- Cr2SbTe2 in P63/mmc: r2SCAN (remark: another spin order may be lower) total spin moment per formula unit 5.56 μB
- YCo₂RhSi₂ in Imma: r2SCAN total magnetic moment 0.00 μB per formula unit